Calculated properties

- EuMgPd2 [P63/mmc]: GGA-PBE total magnetic moment 0.00 μB/formula unit
- CrFeP2O8 [P21/m]: PBE+U (remark: other calculations of this phase find no net moment) magnetic moment 2.00 μB per formula unit
- MnCo [Pm-3m]: LDA total spin moment 3.93 μB per formula unit
- W2NiCu [P1]: r²SCAN (remark: the magnetic order is undecided) total magnetic moment 0.15 μB per formula unit
- Zr8Sn [Cmcm]: r²SCAN total magnetic moment 0.00 μB per formula unit
- BaSm4Si3O12Se [P-6]: r²SCAN (remark: 4f moments left out) total magnetic moment per formula unit 0.00 μB
- BaIn2Te4 [Cccm]: GGA-PBE net moment 0.00 μB/formula unit
- Co2RuSn [Fm-3m]: GGA-PBEsol net moment 4.02 μB/formula unit
- Mg2Hf3Zr2O12 [P-1]: r²SCAN total magnetic moment per formula unit 0.00 μB
- Sc2Hf5O13 [P1]: HSE total spin moment 0.00 μB/formula unit
- Li2Mg [P6/mmm]: GGA-PBE total spin moment 0.00 μB per formula unit
- zirconium trihydride [Pm-3n]: r²SCAN total magnetic moment per formula unit 0.00 μB
- Ba2PdH4 [P21/c]: r2SCAN+rVV10 net moment 0.00 μB/formula unit
- Ta3Co5C2 [P4/mbm]: GGA-PBE (remark: another spin order may be lower) magnetic moment 3.58 μB/formula unit
- GdNi2Ge2 [I4/mmm]: r²SCAN total magnetic moment 0.00 μB/formula unit
- SrMn2Sb2O7 [R32]: PBE+U (remark: another spin order may be lower) net magnetic moment 8.00 μB/formula unit
- MoFe4 [P-1]: SOGGA (remark: another spin order may be lower) total magnetic moment per formula unit 8.46 μB
- Cs2HgTaBr6 [Pmmn]: r2SCAN+rVV10 total spin moment 0.00 μB/formula unit
- Ge4Se7F2 [C2]: HSE06+D3 magnetic moment per formula unit 0.00 μB
- cubic hafnium pyrovanadate [Pa-3]: HSE total magnetic moment per formula unit 0.00 μB
- Rb2AuInI6 [P1]: r2SCAN+rVV10 total magnetic moment 0.00 μB per formula unit
- CaHf(BO3)2 [R-3]: PBE0 net moment per formula unit 0.00 μB
- Th13N14 [R-3m]: r²SCAN net moment per formula unit 0.00 μB
- alpha-strontium pyrovanadate: r²SCAN magnetic moment 0.00 μB/formula unit
- lead tellurite [P21/c]: rev-vdW-DF2 magnetic moment 0.00 μB/formula unit
- Hf2CrCo20B6 [Fm-3m]: r²SCAN (remark: the magnetic order is undecided) total spin moment 28.40 μB per formula unit
- Ba2TiVO6 [I4mm]: r²SCAN magnetic moment per formula unit 0.00 μB
- NiMoO4 [Cmcm]: GGA-PBEsol (remark: other calculations of this phase find no net moment) total magnetic moment per formula unit 2.00 μB
- Be2(BF4)F3 [C2]: r²SCAN magnetic moment 0.00 μB per formula unit
- V4CrC4 [I4/m]: r²SCAN magnetic moment per formula unit 0.00 μB
- SrCu2GeSe4 [Ama2]: r²SCAN net magnetic moment 0.00 μB/formula unit
- Al2BiSb2 [Pmn21]: r²SCAN net magnetic moment 0.00 μB/formula unit